CaPd2Ga3 in P6/mmm by DFT (r2SCAN) → volume-specific absorption cross-section σ_abs/V of a small sphere in H₂O (400–700 nm) 25 μm²/μm³, volume-specific absorption cross-section σ_abs/V of a small sphere in H₂O (700–1350 nm) 3.8 μm²/μm³
InRh4S8 in F-43m by DFT (r2SCAN) → In 5s projected DOS at the Fermi level (states/eV per In atom) 0.003, In 5p projected DOS at the Fermi level (states/eV per In atom) 0.009, Rh 4d projected DOS at the Fermi level (states/eV per Rh atom) 1.03, S 3p projected DOS at the Fermi level (states/eV per S atom) 0.60
Al2Ga2As2O9 in Pbam, Ge substituting for As by hybrid DFT (HSE06) → donor level (+/0) above E_v 1.20 eV, donor level (+/0) below E_c 3.79 eV, acceptor level (0/-) above E_v 2.13 eV, acceptor level (0/-) below E_c 2.86 eV
Al11FeSr in C2/m by DFT (r2SCAN) → Sr 4d projected DOS at the Fermi level (states/eV per Sr atom) 0.34, Fe 3d projected DOS at the Fermi level (states/eV per Fe atom) 0.93, Al 3p projected DOS at the Fermi level (states/eV per Al atom) 0.22
cubic SrS (100)/tetragonal Ba2ZrS4 (001) junction by r²SCAN+rVV10 → work per unit area to separate the interface into two free surfaces 0.490 J/m², shortest interfacial contact distance 2.96 Å, interface dipole (ID) 0.0215 eV
HfZrO4 in Pc, Mg on Hf's site next to Mg on Hf's site, an ordered alloy by PBE0 (remark: the host may rearrange around Mg_Hf–Mg_Hf(0); the host may rearrange around Mg_Hf(0)) → E_bind (Mg_Hf⁰ + Mg_Hf⁰ -> (Mg_Hf–Mg_Hf)⁰, isolated defects minus complex) 1.96 eV
SrGaSbO in P63mc by DFT (r2SCAN) → square root of the c-axis mean-square displacement (MSD) of Sr at 298 K 0.103 Å, u_rms,⊥c(Sr, 298 K) 0.098 Å, square root of the c-axis mean-square displacement (MSD) of Ga at 298 K 0.096 Å, u_rms,⊥c(Ga, 298 K) 0.100 Å, square root of the c-axis mean-square displacement (MSD) of Sb at 298 K 0.091 Å, u_rms,⊥c(Sb, 298 K) 0.098 Å
Ca3SbP in R3c by r²SCAN+rVV10 shifted to the HSE06 gap → theoretical absorption threshold measured from the band-gap energy 0.08 eV, E_onset (direct absorption, α = 10/μm) 2.46 eV, direct absorption coefficient at 589 nm 1.2 per μm, ideal solar cell efficiency for a 0.5 μm thick absorber with direct absorption only 20.4 %
α-Fe7Th2 by DFT (r2SCAN) → saturation magnetization 1.25 T, P(E_F) -41 %; vs experimental value: saturation moment per atom 1.07 μB (Ce2Ni7 type, 0 K)
Al11O15N in P1, C on N's site, in the growth that favours it most by r²SCAN with HSE06 band edges → formation energy E_f of the defect with charge 0 for a Fermi level at the top of the valence band 2.53 eV, formation energy E_f of the defect with charge -1 for a Fermi level at the top of the valence band 5.82 eV
CaSrS2O8 in R-3 by DFT (PBEsol) → ε(0) 10.7
Al4CuCo3 in P2/m, uniaxial strain ε = +1.2% along [001] by PET-OMat-S (machine-learned potential) → volume 12.3 Å3/atom
In2Y5O2 in Imma by DFT (r2SCAN) → shear elastic modulus 35.3 GPa, E-modulus 91.4 GPa, Poisson ratio 0.29, D_calc 5.50 g/cm³, modulus of hydrostatic compression 74.2 GPa, A_U 0.31
MgC2, (110)-oriented slab, ca. 14 Å thick by HSEsol → EA 3.81 eV
ErAu on GaN(000-1) by r²SCAN with HSE06 band edges (remark: this method failed its lab check; 4f levels left out) → electron injection barrier 0.51 eV, hole injection barrier 2.64 eV
TeSeO in P21/m, electrons by r²SCAN with spin–orbit coupling → thermoelectric power at 600 K and a carrier density of 1e+18 cm⁻³ -563 μV K⁻¹, thermoelectric power at 600 K and a carrier density of 1e+19 cm⁻³ -367 μV K⁻¹, thermoelectric power at 600 K and a carrier density of 1e+20 cm⁻³ -189 μV K⁻¹, thermoelectric power at 600 K and a carrier density of 1e+21 cm⁻³ -85 μV K⁻¹